With PET-OMAD-S (machine-learned potential), we obtain for HgZn5S4Te2 (space group No. 146) (+1.5% shear strain between [11-20] and [0001]) a lowest optical phonon at the zone centre (negative if imaginary) of 40.79 cm⁻¹. With r2SCAN, we obtain for SrB2S4 (space group No. 148) an isochoric specific heat at 298 K of 0.564 J/(g K). With r2SCAN, we obtain for TiZrGe (space group Pmm2) a formation energy of -0.65 eV per atom. Calculations on Sc2FeRu (space group No. 225) (double counting: fixed, bands: r2scan, kelvin: 600) with r2SCAN+DMFT at 600 K with a fixed double counting yield a magnetic ions' share of the states at the poorer edge of the gap by DMFT, taken as 0 if there is no gap or a wide band sets it of 0.00 %. Calculations on Mg2GeO4 (space group No. 227) with HSE06 yield a theoretical least direct gap of 5.22 eV and a theoretical band gap with spin-orbit coupling of 5.21 eV. In experiments on Mg2GeO4 (spinel, Fd-3m), the optical gap is 5.1 eV (film, spectroscopic ellipsometry). Calculations on Ge4SnO5 (space group No. 79) with MACE-MPA-0 (machine-learned potential) yield a formation energy of -1.06 eV per atom. With r2SCAN, we obtain for the (1 0 0) surface plane of Cd2HgS3 (space group No. 36) (6.2 Å film) a surface electron affinity of 4.12 eV. Calculations on Ag8Sb6O19 (space group No. 197) with r2SCAN yield a formation energy of -1.03 eV per atom. With PBEsol+DMFT, we obtain for Nb2Zn (space group I4/mcm) a theoretical band gap of 0.00 eV. With r2SCAN+rVV10, we obtain for C15 ZrW2(111) on pyrite-type RuTe2(111) a shortest distance across of 2.67 Å and an interface dipole of 0.377 eV. With r2SCAN+rVV10, we obtain for fluorite CaF2(110) on rhombohedral ZnPtF6(01-12) a work of separation of 0.28 J/m², a shortest distance across of 2.37 Å and an interface dipole of 0.02 eV. Calculations on KGeF2Cl (space group No. 11) with PBEsol yield a volume of 21.7 Å³ per atom. With r2SCAN and r2SCAN+rVV10, we obtain for PS3F (space group Pc) a static dielectric constant of 4.7. With HSE06, we obtain for antifluorite Rb2O (space group No. 225) a theoretical band gap of 2.69 eV. With r2SCAN+rVV10, we obtain for orthorhombic FeSe2 a spin moment of Fe of 0.00 μB. With rVV10, we obtain for BaPbI (space group No. 166) (+1% uniaxial strain along [11-20]) an energy relative to the unstrained cell of 0.265 meV/atom and a uniaxial stress, positive in tension of 0.192 GPa.